When CsCu3TiSe4 (space group P2_1/m) is calculated with HSE06 hybrid DFT, the theoretical VBM–CBM gap is 2.12 eV.
When Ba2Nb2TeO10 (space group Pbca) is calculated with HSE06 hybrid DFT, the theoretical VBM–CBM gap is 4.96 eV.